Calculated properties

Crystal; Symmetry; Theory; Result
C₅H₆AgN₃O₂; Fdd2; r2SCAN+rVV10; "average Bader volume of Ag 23.5 Å^3; average Bader volume of C 7.7 Å^3; average Bader volume of O 15.6 Å^3; average Bader volume of N 13.4 Å^3; average Bader volume of H 5.7 Å^3"
NiPt3; Imm2; r2SCAN; average Bader volume of Ni 10.4 Å^3
V₇W; R3̄m; r2SCAN; "average Bader volume of V 12.7 Å^3; average Bader volume of W 20.5 Å^3"
SrGeO₂S; Cmcm; r2SCAN; "average Bader volume of Sr 18.1 Å^3; average Bader volume of Ge 8.2 Å^3; average Bader volume of O 15.3 Å^3; average Bader volume of S 32.5 Å^3"
MgMn₂(PO₄)₂; P1̄; r2SCAN+U; "average Bader volume of Mg 4.9 Å^3; average Bader volume of Mn 11.5 Å^3; average Bader volume of P 2.8 Å^3; average Bader volume of O 15.3 Å^3"
MgZr3Co4; R-3m; r2SCAN; "average Bader volume of Mg 5.5 Å^3; average Bader volume of Zr 14.2 Å^3; average Bader volume of Co 19.4 Å^3"
SrAuVTe₃; P2₁/m; r2SCAN+rVV10; "average Bader volume of Sr 19.7 Å^3; average Bader volume of Au 22.7 Å^3; average Bader volume of V 12.7 Å^3; average Bader volume of Te 36.0 Å^3"
Ba2Rh2Ga3; P21/c; r2SCAN; "average Bader volume of Ba 29.1 Å^3; average Bader volume of Rh 25.5 Å^3; average Bader volume of Ga 23.6 Å^3"
ZrMnRh4Zn2; P4/mmm; r2SCAN; "average Bader volume of Zr 11.9 Å^3; average Bader volume of Mn 10.4 Å^3; average Bader volume of Rh 17.6 Å^3; average Bader volume of Zn 11.4 Å^3"
NbV₄Fe₅; P4/mmm; r2SCAN; "average Bader volume of Nb 15.0 Å^3; average Bader volume of V 10.7 Å^3; average Bader volume of Fe 14.6 Å^3"
Ti₁₃Ni₂; P1̄; r2SCAN; "average Bader volume of Ti 15.4 Å^3; average Bader volume of Ni 21.5 Å^3"
PbGa₂I₂Br₂; C2/m; r2SCAN+rVV10; "average Bader volume of Pb 26.1 Å^3; average Bader volume of Ga 24.2 Å^3; average Bader volume of I 47.6 Å^3; average Bader volume of Br 36.8 Å^3"
Tl₂Ag₂ThTe₄; C2/m; r2SCAN+rVV10; "average Bader volume of Tl 31.5 Å^3; average Bader volume of Ag 21.2 Å^3; average Bader volume of Th 23.6 Å^3; average Bader volume of Te 38.6 Å^3"
Hf2NiPt9; P4/mmm; r2SCAN; "average Bader volume of Hf 11.2 Å^3; average Bader volume of Ni 10.4 Å^3; average Bader volume of Pt 17.1 Å^3"
V₃Mo₂Pd; P4/mmm; r2SCAN; "average Bader volume of V 10.7 Å^3; average Bader volume of Mo 17.6 Å^3; average Bader volume of Pd 19.1 Å^3"
cubic antiperovskite Ni₃ZnN; -; r2SCAN; "average Bader volume of Ni 10.6 Å^3; average Bader volume of Zn 12.3 Å^3; average Bader volume of N 7.6 Å^3"
V₁₂Sn₃P; Pmmm; r2SCAN; "average Bader volume of V 12.4 Å^3; average Bader volume of Sn 22.0 Å^3; average Bader volume of P 18.2 Å^3"
CrRuRh4; C2/m; r2SCAN; "average Bader volume of Cr 9.6 Å^3; average Bader volume of Ru 14.1 Å^3; average Bader volume of Rh 14.5 Å^3"
Ba₆Pd₂Ge; Fmmm; r2SCAN+rVV10; "average Bader volume of Ba 41.0 Å^3; average Bader volume of Pd 38.7 Å^3; average Bader volume of Ge 41.7 Å^3"
Mg₃Pd₁₂Pt; P4/mmm; r2SCAN; "average Bader volume of Mg 5.3 Å^3; average Bader volume of Pd 17.4 Å^3; average Bader volume of Pt 17.0 Å^3"
Cu₃Sb₂; Ibam; r2SCAN; "average Bader volume of Cu 13.7 Å^3; average Bader volume of Sb 24.2 Å^3"
Ba₈PtN₂; C2/c; r2SCAN+rVV10; "average Bader volume of Ba 54.7 Å^3; average Bader volume of Pt 47.5 Å^3; average Bader volume of N 25.4 Å^3"
ScAu₂Zn₂; P2₁/m; r2SCAN; "average Bader volume of Sc 10.4 Å^3; average Bader volume of Au 22.6 Å^3; average Bader volume of Zn 14.1 Å^3"
Ca2Au4SnGe3; P-4m2; r2SCAN; "average Bader volume of Ca 14.7 Å^3; average Bader volume of Au 25.9 Å^3; average Bader volume of Sn 22.6 Å^3; average Bader volume of Ge 19.4 Å^3"
Cs₂CdO₂; C2/m; r2SCAN+rVV10; "average Bader volume of Cs 35.7 Å^3; average Bader volume of Cd 24.9 Å^3; average Bader volume of O 17.4 Å^3"
K₂Sc₂PuS₆; C2/m; r2SCAN+rVV10; "average Bader volume of K 21.5 Å^3; average Bader volume of Sc 10.2 Å^3; average Bader volume of Pu 18.4 Å^3; average Bader volume of S 32.1 Å^3"
Mn3O4F2; Cm; r2SCAN+U; "average Bader volume of Mn 7.5 Å^3; average Bader volume of O 12.1 Å^3; average Bader volume of F 11.5 Å^3"
Ca8RhZn2; C2/m; r2SCAN; "average Bader volume of Ca 19.3 Å^3; average Bader volume of Rh 63.5 Å^3; average Bader volume of Zn 58.3 Å^3"
Sc₂PdGe₃; Cm; r2SCAN; "average Bader volume of Sc 11.7 Å^3; average Bader volume of Pd 21.1 Å^3; average Bader volume of Ge 20.9 Å^3"
La₄Pd₉Al₂₄; P1̄; r2SCAN; "average Bader volume of La 21.7 Å^3; average Bader volume of Pd 31.8 Å^3; average Bader volume of Al 11.8 Å^3"
Sr₂Ir₄Ga₃Ge; P4̄m2; r2SCAN; "average Bader volume of Sr 17.2 Å^3; average Bader volume of Ir 24.5 Å^3; average Bader volume of Ga 13.9 Å^3; average Bader volume of Ge 16.1 Å^3"
Cu₃Co₉O₁₆; C222; r2SCAN+U; "average Bader volume of Cu 10.4 Å^3; average Bader volume of Co 7.5 Å^3; average Bader volume of O 10.1 Å^3"